First-principles data

Formula, Space group, Method, Result
LiZr2N3, Immm, r2SCAN, zz component of the Li electric-field-gradient tensor in its principal axis system -0.185 ×10²¹ V/m²; η of the EFG at Li 0.31; abs(CQ) for Li 0.179 MHz; max. NQR freq. (Li) 0.091 MHz; zz component of the Zr electric-field-gradient tensor in its principal axis system -1.60 ×10²¹ V/m²; η of the EFG at Zr 0.50
RbAgSbCl6, P312, r2SCAN+rVV10, zz component of the Sb electric-field-gradient tensor in its principal axis system -0.197 ×10²¹ V/m²; η of the EFG at Sb 0.00; abs(CQ) for Sb 2.58 MHz; max. NQR freq. (Sb) 0.775 MHz; zz component of the Cl electric-field-gradient tensor in its principal axis system 16.7 ×10²¹ V/m²; η of the EFG at Cl 0.32
potassium hafnium telluride (KHf2Te4), C2/m, r2SCAN+rVV10, zz component of the K electric-field-gradient tensor in its principal axis system -1.76 ×10²¹ V/m²; η of the EFG at K 0.30; abs(CQ) for K 2.57 MHz; max. NQR freq. (K) 1.30 MHz; zz component of the Hf electric-field-gradient tensor in its principal axis system -10.0 ×10²¹ V/m²; η of the EFG at Hf 0.08
strontium lanthanum arsenide (SrLa2As3), P-3m1, r2SCAN+rVV10, zz component of the Sr electric-field-gradient tensor in its principal axis system -1.25 ×10²¹ V/m²; η of the EFG at Sr 0.00; abs(CQ) for Sr 9.19 MHz; max. NQR freq. (Sr) 1.53 MHz; zz component of the La electric-field-gradient tensor in its principal axis system 1.66 ×10²¹ V/m²; η of the EFG at La 0.00
sodium technetium chloride (NaTcCl5), C2/c, r2SCAN+rVV10, zz component of the Na electric-field-gradient tensor in its principal axis system -0.90 ×10²¹ V/m²; η of the EFG at Na 0.53; abs(CQ) for Na 2.25 MHz; max. NQR freq. (Na) 1.18 MHz; zz component of the Tc electric-field-gradient tensor in its principal axis system 11.8 ×10²¹ V/m²; η of the EFG at Tc 0.35
bismuth zinc oxide (Bi2ZnO4), P4_2/mbc, r2SCAN, zz component of the Bi electric-field-gradient tensor in its principal axis system -63.8 ×10²¹ V/m²; η of the EFG at Bi 0.02; abs(CQ) for Bi 651 MHz; max. NQR freq. (Bi) 109 MHz; zz component of the Zn electric-field-gradient tensor in its principal axis system -1.55 ×10²¹ V/m²; η of the EFG at Zn 0.71
lithium strontium cobalt fluoride (LiSrCoF6), P2_1/c, r2SCAN+U, zz component of the Li electric-field-gradient tensor in its principal axis system -0.056 ×10²¹ V/m²; η of the EFG at Li 0.28; abs(CQ) for Li 0.055 MHz; max. NQR freq. (Li) 0.028 MHz; zz component of the Sr electric-field-gradient tensor in its principal axis system 2.19 ×10²¹ V/m²; η of the EFG at Sr 0.83
C6H11N2O4P, C222_1, r2SCAN+rVV10, zz component of the P electric-field-gradient tensor in its principal axis system 10.2 ×10²¹ V/m²; η of the EFG at P 0.22; zz component of the N electric-field-gradient tensor in its principal axis system -9.42 ×10²¹ V/m²; η of the EFG at N 0.25; abs(CQ) for N 4.66 MHz; max. NQR freq. (N) 3.79 MHz
rubidium iridium oxide (Rb4IrO6), R-3c, r2SCAN, zz component of the O electric-field-gradient tensor in its principal axis system -7.16 ×10²¹ V/m²; η of the EFG at O 0.64; abs(CQ) for O 4.43 MHz; max. NQR freq. (O) 1.24 MHz
La2Pd4Ge3Bi, P-4m2, r2SCAN, zz component of the La electric-field-gradient tensor in its principal axis system 5.02 ×10²¹ V/m²; η of the EFG at La 0.33; abs(CQ) for La 25.0 MHz; max. NQR freq. (La) 5.30 MHz; zz component of the Bi electric-field-gradient tensor in its principal axis system -43.6 ×10²¹ V/m²; η of the EFG at Bi 0.00
niobium ruthenium telluride (NbRuTe2), P2_1/c, r2SCAN+rVV10, zz component of the Ru electric-field-gradient tensor in its principal axis system 7.48 ×10²¹ V/m²; η of the EFG at Ru 0.77; abs(CQ) for Ru 83.2 MHz; max. NQR freq. (Ru) 22.8 MHz; zz component of the Nb electric-field-gradient tensor in its principal axis system 12.4 ×10²¹ V/m²; η of the EFG at Nb 0.56
LaIBrF, R3m, r2SCAN+rVV10, zz component of the La electric-field-gradient tensor in its principal axis system 12.4 ×10²¹ V/m²; η of the EFG at La 0.00; abs(CQ) for La 61.8 MHz; max. NQR freq. (La) 13.2 MHz; zz component of the I electric-field-gradient tensor in its principal axis system 7.09 ×10²¹ V/m²; η of the EFG at I 0.00
La2PTe, R-3m, r2SCAN+rVV10, zz component of the La electric-field-gradient tensor in its principal axis system 0.38 ×10²¹ V/m²; η of the EFG at La 0.00; abs(CQ) for La 1.91 MHz; max. NQR freq. (La) 0.409 MHz; zz component of the P electric-field-gradient tensor in its principal axis system 0.40 ×10²¹ V/m²; η of the EFG at P 0.00
gadolinium hydride (GdH3), P-3c1, r2SCAN, zz component of the Gd electric-field-gradient tensor in its principal axis system 7.07 ×10²¹ V/m²; η of the EFG at Gd 0.08; abs(CQ) for Gd 217 MHz; max. NQR freq. (Gd) 109 MHz
CsHSi2O5, Pnma, r2SCAN, zz component of the Cs electric-field-gradient tensor in its principal axis system 10.3 ×10²¹ V/m²; η of the EFG at Cs 0.37; abs(CQ) for Cs 0.850 MHz; max. NQR freq. (Cs) 0.180 MHz; zz component of the H electric-field-gradient tensor in its principal axis system 0.40 ×10²¹ V/m²; η of the EFG at H 0.26
Mn(SCN)2, C2/m, r2SCAN+rVV10, zz component of the Mn electric-field-gradient tensor in its principal axis system -10.4 ×10²¹ V/m²; η of the EFG at Mn 0.01; abs(CQ) for Mn 82.9 MHz; max. NQR freq. (Mn) 24.9 MHz; zz component of the C electric-field-gradient tensor in its principal axis system -3.22 ×10²¹ V/m²; η of the EFG at C 0.00
C10H10N5O6V, P-1, r2SCAN+rVV10, zz component of the V electric-field-gradient tensor in its principal axis system -7.55 ×10²¹ V/m²; η of the EFG at V 0.67; abs(CQ) for V 9.49 MHz; max. NQR freq. (V) 1.94 MHz
BiOsSe, P21/c, r2SCAN, zz component of the Bi electric-field-gradient tensor in its principal axis system 89.7 ×10²¹ V/m²; η of the EFG at Bi 0.15; abs(CQ) for Bi 915 MHz; max. NQR freq. (Bi) 152 MHz; zz component of the Se electric-field-gradient tensor in its principal axis system 5.32 ×10²¹ V/m²; η of the EFG at Se 0.50
intermetallic NiRuZnGa, Pmmm, r2SCAN, zz component of the Ga electric-field-gradient tensor in its principal axis system 5.47 ×10²¹ V/m²; η of the EFG at Ga 0.91; abs(CQ) for Ga 22.6 MHz; max. NQR freq. (Ga) 12.8 MHz
intermetallic YCoIn4, Pmma, r2SCAN, zz component of the Y electric-field-gradient tensor in its principal axis system 5.58 ×10²¹ V/m²; η of the EFG at Y 0.63; zz component of the Co electric-field-gradient tensor in its principal axis system -1.72 ×10²¹ V/m²; η of the EFG at Co 0.29; abs(CQ) for Co 17.5 MHz; max. NQR freq. (Co) 3.72 MHz
LiBeAsO4, I-4, r2SCAN, zz component of the Li electric-field-gradient tensor in its principal axis system 0.155 ×10²¹ V/m²; η of the EFG at Li 0.00; abs(CQ) for Li 0.150 MHz; max. NQR freq. (Li) 0.075 MHz; zz component of the Be electric-field-gradient tensor in its principal axis system -0.053 ×10²¹ V/m²; η of the EFG at Be 0.00
(NH4)4Rh(NO3)Cl6, R32, r2SCAN+rVV10, zz component of the Rh electric-field-gradient tensor in its principal axis system 1.34 ×10²¹ V/m²; η of the EFG at Rh 0.00; zz component of the O electric-field-gradient tensor in its principal axis system 21.6 ×10²¹ V/m²; η of the EFG at O 0.82; abs(CQ) for O 13.4 MHz; max. NQR freq. (O) 3.65 MHz
GeTe2, C2/c, r2SCAN+rVV10, zz component of the Ge electric-field-gradient tensor in its principal axis system 1.05 ×10²¹ V/m²; η of the EFG at Ge 0.03; abs(CQ) for Ge 4.98 MHz; max. NQR freq. (Ge) 0.830 MHz; zz component of the Te electric-field-gradient tensor in its principal axis system -62.3 ×10²¹ V/m²; η of the EFG at Te 0.38
NbOF3, Aem2, r2SCAN+rVV10, zz component of the Nb electric-field-gradient tensor in its principal axis system -11.7 ×10²¹ V/m²; η of the EFG at Nb 0.13; abs(CQ) for Nb 90.6 MHz; max. NQR freq. (Nb) 15.1 MHz; zz component of the O electric-field-gradient tensor in its principal axis system -2.37 ×10²¹ V/m²; η of the EFG at O 0.77